Simulation summary

Q: What does DFT-r2SCAN give for sodalite-type Sr₄Al₆WO₁₆ (I-43m, No. 217)?
A: The C11 is 124 GPa, the C12 is 66.5 GPa and the C44 is 61.3 GPa.

Task: estimate the DFT-r2SCAN result for La2Rh2Au (P4/mbm).
Answer: ħω_p (intraband, unscreened) 3.36 eV, smallest principal value of unscreened ħω_p 3.24 eV, lowest plasmon energy ħω_pl 11.09 eV, solar absorptivity of the opaque material 44 %, light transmittance τv of a 10 nm layer 21 % and spectral width of the indefinite-permittivity range 0.00 eV

Q: What does SCAN give for monoclinic HfTi₂Si₃ (C2, No. 5)?
A: The DOS within ~0.4 eV of EF is 0.394 states/eV per atom.

Task: estimate the DFT-HSE06 result for T-gadolinium tantalate.
Answer: high-frequency dielectric constant 4.04, index of refraction 2.01, Δn 0.042, reflectivity below the band gap 0.113 and high-frequency polarizability α∞ 9.21 Å³ per formula unit